First-principles data

r2SCAN gives MgAlON [#29] (300 K) a lattice thermal conductivity (a) of 72 W/(m K), a lattice thermal conductivity (b) of 58 W/(m K) and a lattice thermal conductivity (c) of 77 W/(m K).
r2SCAN+rVV10 with HSE06 band edges gives a Br-for-Se substitution in SrAl2Se4 [#66] (8l site at (0.24, 0.92, 0), under the defect's most favorable growth conditions) (remark: further charges may be stable) a formation energy with Fermi level in mid gap of 0.89 eV.
PBEsol+U+D4 gives Na3PuO4 [#69] ((001) in-plane biaxial strain of +3.6%) a calculated band gap of 1.30 eV.
r2SCAN predicts that AgIn6Sn [#2] has a mean Bader charge (Ag) of -0.47 e, a mean Bader charge (In) of 0.13 e and a mean Bader charge (Sn) of -0.28 e.
r2SCAN predicts that YbCuGe [#194] has a quadrupole coupling size (Ge) of 11.0 MHz and a highest NQR line (Ge) of 1.84 MHz.
r2SCAN gives La3RhPd2In3 [#189] a states at the Fermi level per eV per atom of its element (La 5d) of 0.83, a states at the Fermi level per eV per atom of its element (La 4f) of 0.12, a states at the Fermi level per eV per atom of its element (Rh 4d) of 0.48, a states at the Fermi level per eV per atom of its element (Pd 4d) of 0.13, a states at the Fermi level per eV per atom of its element (In 5s) of 0.033 and a states at the Fermi level per eV per atom of its element (In 5p) of 0.66.
r2SCAN gives ordered Ga0.25Al0.75 [#139] an electrons per atom (filled shells, Ga 4s) of 1.1, a band centre from the Fermi level (filled shells, Ga 4s) of -5.90 eV, an electrons per atom (filled shells, Ga 4p) of 2.1, a band centre from the Fermi level (filled shells, Ga 4p) of -4.47 eV, an electrons per atom (filled shells, Al 3p) of 2.0 and a band centre from the Fermi level (filled shells, Al 3p) of -4.71 eV.
BEEF-vdW predicts that L12 CrPt3 has a density of states within about 0.2 eV of the Fermi level of 1.202 states/eV per atom, a mean Fermi velocity of 3.234 10⁵ m/s, a spin polarisation near the Fermi level of 54.55 % and a largest spin moment on one atom of 2.741 μB. Measurements on it find an ordered moment of 2.22 μB (for Cr, 300 K, ordered alloy).